Calculated properties

| crystal | symmetry | theory | result |
|---|---|---|---|
| BN | P-6m2 | rev-vdW-DF2 | volume of the conventional unit cell 35.36 Å³; number of atoms in the cell 4; volume per atom 8.840 Å³ |
| Mn2Ni3Sb2 | Immm | r²SCAN | volume of the conventional unit cell 217.6 Å³; number of formula units Z 2 |
| ordered Sn0.25Ge0.75 | R3m | PET-OMat-S (machine-learned potential) | volume of the conventional unit cell (hexagonal axes) 325.0 Å³; number of atoms in the cell 12 |
| ScAgZrS4 | Imma | HSE | volume of the conventional unit cell (Z = 4) 620.5 Å³ |